{"compound": "CaZnPI", "space_group": "R-3m", "method": "r2SCAN+rVV10", "DOS effective mass m_d* of the conduction band [m0]": 0.54, "electron effective density of states (Nc) at room temperature [cm^-3]": 9.9e+18, "splitting between the lowest and second-lowest conduction bands [eV]": 1.18, "valence-band hole effective mass [m0]": 0.76, "hole density-of-states effective mass [m0]": 1.7, "valence band effective density of states N_v at room temperature [cm^-3]": 5.4e+19}
{"compound": "SnB₂S₄", "space_group": "P2₁/c, no. 14", "method": "DFT (r2SCAN)", "DOS effective mass m_d* of the conduction band [m0]": 0.81, "electron effective density of states (Nc) at room temperature [cm^-3]": 1.8e+19, "splitting between the lowest and second-lowest conduction bands [eV]": 0.14, "valence-band hole effective mass [m0]": 1.4, "hole density-of-states effective mass [m0]": 3.1, "valence band effective density of states N_v at room temperature [cm^-3]": 1.4e+20}
{"compound": "PS2F", "space_group": "Pnna", "method": "r2SCAN+rVV10", "DOS effective mass m_d* of the conduction band [m0]": 1.4, "electron effective density of states (Nc) at room temperature [cm^-3]": 4.2e+19, "splitting between the lowest and second-lowest conduction bands [eV]": 0.15, "valence-band hole effective mass [m0]": 0.84, "hole density-of-states effective mass [m0]": 3.2, "valence band effective density of states N_v at room temperature [cm^-3]": 1.5e+20}
{"compound": "TlMnVCl6", "space_group": "C2", "method": "r2SCAN+U+rVV10", "DOS effective mass m_d* of the conduction band [m0]": 2.2, "electron effective density of states (Nc) at room temperature [cm^-3]": 7.9e+19, "energy offset of the next same-spin conduction band [eV]": 1.41, "energy of the opposite-spin conduction band minimum above the CBM [eV]": 1.26, "valence-band hole effective mass [m0]": 2.2, "hole density-of-states effective mass [m0]": 2.2}
{"compound": "C8H16N2O6S", "space_group": "C2/c", "method": "r2SCAN+rVV10", "DOS effective mass m_d* of the conduction band [m0]": 15, "electron effective density of states (Nc) at room temperature [cm^-3]": 1.5e+21, "splitting between the lowest and second-lowest conduction bands [eV]": 0.00, "valence-band hole effective mass [m0]": 8.5, "hole density-of-states effective mass [m0]": 7.6, "valence band effective density of states N_v at room temperature [cm^-3]": 5.3e+20}
{"compound": "MoTl₃Cl₇", "space_group": "Cm, no. 8", "method": "r2SCAN+U+rVV10", "DOS effective mass m_d* of the conduction band [m0]": 6.4, "electron effective density of states (Nc) at room temperature [cm^-3]": 4.1e+20, "energy offset of the next same-spin conduction band [eV]": 1.37, "valence-band hole effective mass [m0]": 1.8, "hole density-of-states effective mass [m0]": 2.0, "valence band effective density of states N_v at room temperature [cm^-3]": 7e+19}
{"compound": "K2InGaBr4", "space_group": "P2/m", "method": "r2SCAN+rVV10", "DOS effective mass m_d* of the conduction band [m0]": 0.49, "electron effective density of states (Nc) at room temperature [cm^-3]": 8.5e+18, "splitting between the lowest and second-lowest conduction bands [eV]": 0.67, "valence-band hole effective mass [m0]": 4.1, "hole density-of-states effective mass [m0]": 7.9, "valence band effective density of states N_v at room temperature [cm^-3]": 5.6e+20}
{"compound": "MnMgF₄", "space_group": "P2₁/c, no. 14", "method": "r2SCAN+U", "DOS effective mass m_d* of the conduction band [m0]": 0.55, "electron effective density of states (Nc) at room temperature [cm^-3]": 1e+19, "energy offset of the next same-spin conduction band [eV]": 1.03, "valence-band hole effective mass [m0]": 35, "hole density-of-states effective mass [m0]": 25, "valence band effective density of states N_v at room temperature [cm^-3]": 3.1e+21}
{"compound": "Ra₂P₂S₆", "space_group": "P2₁/c, no. 14", "method": "r2SCAN+rVV10", "DOS effective mass m_d* of the conduction band [m0]": 2.4, "electron effective density of states (Nc) at room temperature [cm^-3]": 9.3e+19, "splitting between the lowest and second-lowest conduction bands [eV]": 0.00, "valence-band hole effective mass [m0]": 2.1, "hole density-of-states effective mass [m0]": 3.4, "valence band effective density of states N_v at room temperature [cm^-3]": 1.6e+20}
{"compound": "C₁₄H₁₂O₆S₃", "space_group": "C2/c, no. 15", "method": "r2SCAN+rVV10", "DOS effective mass m_d* of the conduction band [m0]": 2.7, "electron effective density of states (Nc) at room temperature [cm^-3]": 1.1e+20, "splitting between the lowest and second-lowest conduction bands [eV]": 0.21, "valence-band hole effective mass [m0]": 2.5, "hole density-of-states effective mass [m0]": 5.5, "valence band effective density of states N_v at room temperature [cm^-3]": 3.3e+20}
{"compound": "BaLiSbCl₆", "space_group": "P312, no. 149", "method": "r2SCAN+rVV10", "DOS effective mass m_d* of the conduction band [m0]": 1.4, "electron effective density of states (Nc) at room temperature [cm^-3]": 4.3e+19, "splitting between the lowest and second-lowest conduction bands [eV]": 0.21, "valence-band hole effective mass [m0]": 5.5, "hole density-of-states effective mass [m0]": 5.6, "valence band effective density of states N_v at room temperature [cm^-3]": 3.3e+20}
{"compound": "Eu2SiSe4", "space_group": "P21/m", "method": "r2SCAN+rVV10", "DOS effective mass m_d* of the conduction band [m0]": 0.31, "electron effective density of states (Nc) at room temperature [cm^-3]": 4.4e+18, "energy offset of the next same-spin conduction band [eV]": 0.36, "energy of the opposite-spin conduction band minimum above the CBM [eV]": 0.46, "hole density-of-states effective mass [m0]": 12, "valence band effective density of states N_v at room temperature [cm^-3]": 1.1e+21}